Computed values

P21/c XeF4(100) on R-3m MgCN2(11-20) | r2SCAN+rVV10 with HSE06 band edges | valence band lineup (XeF4 measured from MgCN2) -1.49 eV | conduction band lineup (XeF4 measured from MgCN2) -1.87 eV
Pm-3m CsPbCl3(100) on Cmc21 SrBi2Ta2O9(100) | r2SCAN+rVV10 with HSE06 band edges | valence band lineup (CsPbCl3 measured from SrBi2Ta2O9) 2.41 eV
cubic AlAs(100)/tetragonal ZnSiAs2(100) interface, fit 4 | r2SCAN+rVV10 with HSE06 band edges (remark: not checked against measurements) | valence band lineup (AlAs measured from ZnSiAs2) -0.43 eV | conduction band lineup (AlAs measured from ZnSiAs2) -0.15 eV
tetragonal Si3Ge(110) [diamond structure (100)]/tetragonal Cu2ZnSnSe4(100) interface | r2SCAN+rVV10 with HSE06 band edges | valence band lineup (Si3Ge measured from Cu2ZnSnSe4) -0.04 eV | conduction band lineup (Si3Ge measured from Cu2ZnSnSe4) 0.03 eV
zircon-type ZrSiO4(100)/hexagonal InGaO3(0001) interface | r2SCAN+rVV10 with HSE06 band edges | valence band lineup (ZrSiO4 measured from InGaO3) 0.282 eV | conduction band lineup (ZrSiO4 measured from InGaO3) 3.47 eV
cubic MgTe2(110)/trigonal La2O3(0001) interface | r2SCAN+rVV10 with HSE06 band edges | valence band lineup (MgTe2 measured from La2O3) 1.76 eV | conduction band lineup (MgTe2 measured from La2O3) -1.77 eV
columbite CaNb2O6(110)/tetragonal CaHCl(001) interface | r2SCAN+rVV10 with HSE06 band edges | valence band lineup (CaNb2O6 measured from CaHCl) -1.42 eV | conduction band lineup (CaNb2O6 measured from CaHCl) -1.06 eV
cubic Ar(110)/hexagonal GaN(11-20) interface | r2SCAN+rVV10 with HSE06 band edges | valence band lineup (Ar measured from GaN) -4.91 eV | conduction band lineup (Ar measured from GaN) 2.30 eV
tetragonal ZnSnP2(100)/orthorhombic AlInN2(100) [wurtzite (11-20)] interface | r2SCAN+rVV10 with HSE06 band edges | valence band lineup (ZnSnP2 measured from AlInN2) 1.39 eV | conduction band lineup (ZnSnP2 measured from AlInN2) 0.59 eV
F-43m ZnS(110) on R-3m NaHoS2(10-14) | r2SCAN+rVV10 with HSE06 band edges (remark: 4f levels left out) | valence band lineup (ZnS measured from NaHoS2) 0.398 eV | conduction band lineup (ZnS measured from NaHoS2) 0.692 eV
P4/nmm AgLaOS(001) on Pnma SrZrO3(010) | r2SCAN+rVV10 with HSE06 band edges | valence band lineup (AgLaOS measured from SrZrO3) 1.64 eV | conduction band lineup (AgLaOS measured from SrZrO3) -1.27 eV
orthorhombic Bi2SiO5(100)/cubic CuCl(100) interface | r2SCAN+rVV10 with HSE06 band edges | valence band lineup (Bi2SiO5 measured from CuCl) -2.72 eV
orthorhombic OsP2(010)/cubic AlP(111)A interface | r2SCAN+rVV10 with HSE06 band edges | valence band lineup (OsP2 measured from AlP) -0.05 eV | conduction band lineup (OsP2 measured from AlP) -0.93 eV
cubic ScF3(110)/cubic CdS(110) interface | r2SCAN+rVV10 with HSE06 band edges | valence band lineup (ScF3 measured from CdS) -4.48 eV | conduction band lineup (ScF3 measured from CdS) 2.21 eV
monoclinic La2Si2O7(011)/tetragonal BaTiO3(110) interface | r2SCAN+rVV10 with HSE06 band edges | valence band lineup (La2Si2O7 measured from BaTiO3) -0.817 eV | conduction band lineup (La2Si2O7 measured from BaTiO3) 2.85 eV
cubic InAs(110)/tetragonal Ca4Sb2O(001) interface | r2SCAN+rVV10 with HSE06 band edges | valence band lineup (InAs measured from Ca4Sb2O) -0.37 eV | conduction band lineup (InAs measured from Ca4Sb2O) -1.45 eV